| formula | space group | method | density of states at the Fermi energy [per eV per atom] |
|---|---|---|---|
| Ti6IrZn | Amm2 | DFT-r2SCAN | 0.78 |
| PdPtBi4 | P4/mmm | r2SCAN+rVV10 | 0.33 |
| YPtAl4Ge2 | R-3m | DFT-r2SCAN | 0.18 |
| SrPtIn3 | I4mm | DFT-r2SCAN | 0.42 |
| Y2PtGe2 | P4/mbm | DFT-r2SCAN | 0.42 |
| SrY4Te6 | Cmcm | r2SCAN+rVV10 | 0.33 |
| InCrSeF2 | P4/mmm | DFT-r2SCAN | 0.29 |
| CaAg2Au | P2_1/c | DFT-r2SCAN | 0.32 |
| Sc2MgPt4Ga | R-3m | DFT-r2SCAN | 0.42 |
| V4W2Al3C3 | C2/c | DFT-r2SCAN | 0.43 |
| SrCaPd2P2 | P-3m1 | DFT-r2SCAN | 0.52 |
| tulameenite (FePt2Cu) | - | DFT-r2SCAN | 0.29 |
| La4Cu2N | C2/m | DFT-r2SCAN | 0.65 |
| La2NiAu3Ge4 | P-4m2 | DFT-r2SCAN | 0.45 |
| W2Rh | I4/mmm | DFT-r2SCAN | 0.35 |
| AuGeS | Amm2 | DFT-r2SCAN | 0.36 |
| K2CaInSb2 | Ibam | r2SCAN+rVV10 | 0.22 |
| Ti5NbRu6 | Immm | DFT-r2SCAN | 0.26 |
| Pt8Zn2As | P4/mmm | DFT-r2SCAN | 0.76 |
| La2TiCo16 | R3m | DFT-r2SCAN | 0.85 |
| MgAg5 | C2/m | DFT-r2SCAN | 0.27 |
| Ca4GaBi | C2/c | DFT-r2SCAN | 0.18 |
| Sr2AlGe3 | Fmmm | DFT-r2SCAN | 0.44 |
| Hf2NbC3 | Pnma | DFT-r2SCAN | 0.24 |